DFT results

CHKN₄O in P2₁/c by r²SCAN+rVV10 => entropy of lattice vibrations at 50 K 16.8 J/(mol K), entropy of lattice vibrations at 100 K 48.0 J/(mol K), entropy of lattice vibrations at 200 K 96.0 J/(mol K), entropy of lattice vibrations at 298 K 132.0 J/(mol K), entropy of lattice vibrations at 600 K 219.2 J/(mol K), entropy of lattice vibrations at 1000 K 300.8 J/(mol K)